Q: What does r²SCAN+U give for Li2MnF5 in C2/c?
A: The Neel temperature is 6.9 K, the mean field temperature is 35 K, the Curie Weiss temperature is -31 K, the magnon bandwidth is 4.6 meV and the fastest magnon speed is 2.5 km/s.
Experimentally, Li2MnF5 (C2/c) has a Curie-Weiss temperature of -66 K (powder, magnetic susceptibility).